Computed values

Cs4I6Sr in R-3c
functional: r2SCAN+rVV10
Cs root mean square displacement (1D RMSD) at 0 K: 0.054 Å
Sr root mean square displacement (1D RMSD) at 0 K: 0.049 Å
I root mean square displacement (1D RMSD) at 0 K: 0.053 Å

F6FeSr in R-3m
functional: r2SCAN+U
ε2^inter(0.5 eV): 3.3
ε2^inter(0.75 eV): 0.01
ε2^inter(1 eV): 0.00
ε2^inter(1.25 eV): 0.00
ε2^inter(1.5 eV): 0.11
ε2^inter(2 eV): 1.1

Al3Ca3N5 in P-1
functional: DFT-r2SCAN
C11: 240 GPa
C12: 89.0 GPa
C13: 57.6 GPa
C22: 196 GPa
C23: 94.1 GPa
C33: 208 GPa

Mg3N8Ta3Ti in R-3m, neutral Mg self-interstitial (Mg_i), 30-atom cell, from the pure elements
functional: DFT (LDA)
remark: doubtful: it includes the strain energy of another functional's geometry
defect formation energy: -3.2 eV